crystal; space group; method; result
tetragonal intermetallic Cu7Ag; No. 123; r2SCAN; "a-axis plasma energy 8.9 eV; plasma energy along the c axis 8.4 eV"
Zr5Sb3As; P63/mcm; PBEsol + spin-orbit coupling; "ωp 3.0 eV; RMS Fermi speed 0.33 ×10⁶ m/s; ħω_ln 16 meV; root-mean-square phonon energy ħω_2 weighted by electron–phonon coupling 18 meV; electron-phonon coupling constant λ times mean square phonon energy 180 meV²; λ-weighted median phonon energy 16 meV"